Simulation summary

According to Boltzmann transport at a constant relaxation time (r²SCAN's bands fitted to HSE06's, with spin-orbit coupling), chalcopyrite MgSnP2 (temperature: 600, bands: hse06, doping: 21) has an n-type Seebeck coefficient S (CRTA, n = 10²¹ cm⁻³, T = 600 K) of -110 μV/K, an electron transport effective mass at 600 K and a carrier density of 10²¹ cm⁻³ of 0.51 m_0, an n-type Fermi surface complexity factor N_v*K* (10²¹ cm⁻³, 600 K) of 7.8, a power factor S²σ at optimal electron doping at 600 K for a relaxation time of 10 fs of 66.3 μW/(cm K²), a best-axis power factor S²σ at optimal electron doping at 600 K for a relaxation time of 10 fs of 73.7 μW/(cm K²) and a thermoelectric power factor (PF) anisotropy ratio, best/worst axis, with electron doping optimized for the best axis (T = 600 K) of 1.4.